Formula; Symmetry; Theory; Result
Ba₃Pt₂In₉ intermetallic; Immm, no. 71; r2SCAN meta-GGA; "unscreened Drude plasma energy 3.04 eV; minimum Drude plasma frequency over polarization directions 2.38 eV; lowest plasmon energy 10.82 eV; localised surface plasmon Q factor (−ε_1/ε_2) for 633 nm light 0.16; percentage of solar radiation absorbed by an opaque slab 40 %; daylight transmission at 10 nm thickness 24 %"
Ba4Rh3C5; C2/m; r2SCAN meta-GGA; "unscreened Drude plasma energy 1.96 eV; minimum Drude plasma frequency over polarization directions 0.60 eV; lowest plasmon energy 20.25 eV; percentage of solar radiation absorbed by an opaque slab 61 %; daylight transmission at 10 nm thickness 42 %; width of the hyperbolic region 0.37 eV"
CaY₂Ag₂Al₇ intermetallic; R3̄m, no. 166; r2SCAN meta-GGA; "unscreened Drude plasma energy 3.99 eV; minimum Drude plasma frequency over polarization directions 3.42 eV; lowest plasmon energy 13.39 eV; localised surface plasmon Q factor (−ε_1/ε_2) for 633 nm light 0.01; percentage of solar radiation absorbed by an opaque slab 41 %; daylight transmission at 10 nm thickness 17 %"
Sc₃Ti intermetallic; P6₃/mmc, no. 194; r2SCAN meta-GGA; "unscreened Drude plasma energy 2.54 eV; minimum Drude plasma frequency over polarization directions 2.01 eV; lowest plasmon energy 7.59 eV; localised surface plasmon Q factor (−ε_1/ε_2) for 633 nm light 0.02; percentage of solar radiation absorbed by an opaque slab 45 %; daylight transmission at 10 nm thickness 23 %"
SrMg₂₂Zn₆ intermetallic; Fm3̄m, no. 225; r2SCAN meta-GGA; "unscreened Drude plasma energy 4.72 eV; lowest plasmon energy 10.94 eV; localised surface plasmon Q factor (−ε_1/ε_2) for 633 nm light 1.4; percentage of solar radiation absorbed by an opaque slab 18 %; daylight transmission at 10 nm thickness 22 %; average interband contribution to Im(ε) in the 800–2500 nm range 56"
BaSrMg2; P4/mmm; r2SCAN meta-GGA; "unscreened Drude plasma energy 3.56 eV; minimum Drude plasma frequency over polarization directions 3.20 eV; lowest plasmon energy 7.79 eV; localised surface plasmon Q factor (−ε_1/ε_2) for 633 nm light 0.18; percentage of solar radiation absorbed by an opaque slab 38 %; daylight transmission at 10 nm thickness 36 %"
Mg₃Pt₂Ga intermetallic; Ibam, no. 72; r2SCAN meta-GGA; "unscreened Drude plasma energy 5.54 eV; minimum Drude plasma frequency over polarization directions 4.99 eV; lowest plasmon energy 13.76 eV; localised surface plasmon Q factor (−ε_1/ε_2) for 633 nm light 0.87; percentage of solar radiation absorbed by an opaque slab 27 %; daylight transmission at 10 nm thickness 27 %"
Ca₆AuIn₂ intermetallic; P4₂/mnm, no. 136; r2SCAN meta-GGA; "unscreened Drude plasma energy 1.74 eV; minimum Drude plasma frequency over polarization directions 1.30 eV; lowest plasmon energy 10.45 eV; localised surface plasmon Q factor (−ε_1/ε_2) for 633 nm light 0.84; percentage of solar radiation absorbed by an opaque slab 34 %; daylight transmission at 10 nm thickness 39 %"
Sc₃O₂S₂; C2/m, no. 12; r2SCAN meta-GGA; "unscreened Drude plasma energy 2.53 eV; minimum Drude plasma frequency over polarization directions 1.48 eV; lowest plasmon energy 1.76 eV; energy width of the transparent range above the plasmon 1.98 eV; percentage of solar radiation absorbed by an opaque slab 74 %; daylight transmission at 10 nm thickness 87 %"
Au₄In₃Ge (gold indium germanide); Pmm2, no. 25; r2SCAN meta-GGA; "unscreened Drude plasma energy 6.15 eV; minimum Drude plasma frequency over polarization directions 5.06 eV; lowest plasmon energy 11.72 eV; localised surface plasmon Q factor (−ε_1/ε_2) for 633 nm light 1.1; percentage of solar radiation absorbed by an opaque slab 20 %; daylight transmission at 10 nm thickness 17 %"
Mg₁₄GaBi intermetallic; P6̄m2, no. 187; r2SCAN meta-GGA; "unscreened Drude plasma energy 4.75 eV; minimum Drude plasma frequency over polarization directions 4.57 eV; lowest plasmon energy 11.40 eV; localised surface plasmon Q factor (−ε_1/ε_2) for 633 nm light 1.7; percentage of solar radiation absorbed by an opaque slab 16 %; daylight transmission at 10 nm thickness 18 %"
Ni₂IrAu intermetallic; P4/mmm, no. 123; r2SCAN meta-GGA; "unscreened Drude plasma energy 4.91 eV; minimum Drude plasma frequency over polarization directions 3.71 eV; lowest plasmon energy 23.27 eV; localised surface plasmon Q factor (−ε_1/ε_2) for 633 nm light 0.82; percentage of solar radiation absorbed by an opaque slab 27 %; daylight transmission at 10 nm thickness 19 %"
TiTaMoCo; F-43m; r2SCAN meta-GGA; "unscreened Drude plasma energy 3.73 eV; minimum Drude plasma frequency over polarization directions 3.68 eV; lowest plasmon energy 15.68 eV; percentage of solar radiation absorbed by an opaque slab 38 %; daylight transmission at 10 nm thickness 12 %; average interband contribution to Im(ε) in the 800–2500 nm range 49"
Pr₂Re₃B₆ (praseodymium rhenium boride); C2/c, no. 15; r2SCAN meta-GGA; "unscreened Drude plasma energy 2.30 eV; minimum Drude plasma frequency over polarization directions 1.86 eV; lowest plasmon energy 18.13 eV; percentage of solar radiation absorbed by an opaque slab 50 %; daylight transmission at 10 nm thickness 23 %; width of the hyperbolic region 0.00 eV"
ZrCoRhSn intermetallic; F4̄3m, no. 216; r2SCAN meta-GGA; "unscreened Drude plasma energy 1.99 eV; lowest plasmon energy 14.76 eV; interband absorption onset energy 0.74 eV; percentage of solar radiation absorbed by an opaque slab 52 %; daylight transmission at 10 nm thickness 16 %; average interband contribution to Im(ε) in the 800–2500 nm range 9.7"
YPtIn₆ intermetallic; P4/mmm, no. 123; r2SCAN meta-GGA; "unscreened Drude plasma energy 4.13 eV; minimum Drude plasma frequency over polarization directions 3.55 eV; lowest plasmon energy 12.14 eV; localised surface plasmon Q factor (−ε_1/ε_2) for 633 nm light 0.11; percentage of solar radiation absorbed by an opaque slab 34 %; daylight transmission at 10 nm thickness 15 %"
Pd₄Al₃ intermetallic; R3̄, no. 148; r2SCAN meta-GGA; "unscreened Drude plasma energy 5.98 eV; minimum Drude plasma frequency over polarization directions 5.67 eV; lowest plasmon energy 16.99 eV; localised surface plasmon Q factor (−ε_1/ε_2) for 633 nm light 1.3; percentage of solar radiation absorbed by an opaque slab 28 %; daylight transmission at 10 nm thickness 50 %"
LaAu2Al; Pnma; r2SCAN meta-GGA; "unscreened Drude plasma energy 2.73 eV; minimum Drude plasma frequency over polarization directions 2.65 eV; lowest plasmon energy 12.24 eV; localised surface plasmon Q factor (−ε_1/ε_2) for 633 nm light 0.17; percentage of solar radiation absorbed by an opaque slab 40 %; daylight transmission at 10 nm thickness 25 %"
Pd₂AgBi intermetallic; Fm3̄m, no. 225; r2SCAN meta-GGA; "unscreened Drude plasma energy 5.93 eV; lowest plasmon energy 11.37 eV; percentage of solar radiation absorbed by an opaque slab 41 %; daylight transmission at 10 nm thickness 32 %; average interband contribution to Im(ε) in the 800–2500 nm range 24"
SrAu₃Be intermetallic; P4/nmm, no. 129; r2SCAN meta-GGA; "unscreened Drude plasma energy 5.50 eV; minimum Drude plasma frequency over polarization directions 4.77 eV; localised surface plasmon Q factor (−ε_1/ε_2) for 633 nm light 0.50; percentage of solar radiation absorbed by an opaque slab 35 %; daylight transmission at 10 nm thickness 26 %; width of the hyperbolic region 0.00 eV"
Ti₂AgC (titanium silver carbide); P6₃/mmc, no. 194; r2SCAN meta-GGA; "unscreened Drude plasma energy 3.07 eV; minimum Drude plasma frequency over polarization directions 2.74 eV; lowest plasmon energy 12.82 eV; localised surface plasmon Q factor (−ε_1/ε_2) for 633 nm light 0.15; percentage of solar radiation absorbed by an opaque slab 44 %; daylight transmission at 10 nm thickness 35 %"
Fe2RhAl3; P4/mmm; r2SCAN meta-GGA; "unscreened Drude plasma energy 3.20 eV; lowest plasmon energy 19.67 eV; localised surface plasmon Q factor (−ε_1/ε_2) for 633 nm light 0.00; percentage of solar radiation absorbed by an opaque slab 44 %; daylight transmission at 10 nm thickness 28 %; average interband contribution to Im(ε) in the 800–2500 nm range 37"
Y₂MgSe₃ (yttrium magnesium selenide); I4/mmm, no. 139; r2SCAN meta-GGA; "unscreened Drude plasma energy 3.69 eV; minimum Drude plasma frequency over polarization directions 0.83 eV; lowest plasmon energy 2.44 eV; energy width of the transparent range above the plasmon 0.79 eV; percentage of solar radiation absorbed by an opaque slab 54 %; daylight transmission at 10 nm thickness 67 %"
Rh₄Sn₃As (rhodium tin arsenide); Pm, no. 6; r2SCAN meta-GGA; "unscreened Drude plasma energy 4.03 eV; minimum Drude plasma frequency over polarization directions 2.38 eV; lowest plasmon energy 17.02 eV; percentage of solar radiation absorbed by an opaque slab 47 %; daylight transmission at 10 nm thickness 26 %; width of the hyperbolic region 0.00 eV"